First-principles data

IrNi₄Nb (F-43m, cubic) | DFT-r2SCAN | hull distance 5 meV/atom | cohesion energy 5.65 eV/atom | electronic DOS g(EF) 0.55 per eV per atom | band-structure Sommerfeld coefficient γ_band 7.80 mJ/(mol K²) | calculated density 11.97 g/cm3 | formation energy per atom including spin-orbit coupling -0.288 eV/atom
WMg₃O₆ (R-3, rhombohedral) | DFT-r2SCAN | heat capacity at 50 K and constant volume 18 J/(mol K) | heat capacity at 100 K and constant volume 64 J/(mol K) | heat capacity at 200 K and constant volume 143 J/(mol K) | heat capacity at 298 K and constant volume 185 J/(mol K) | heat capacity at 600 K and constant volume 229 J/(mol K) | heat capacity at 1000 K and constant volume 242 J/(mol K)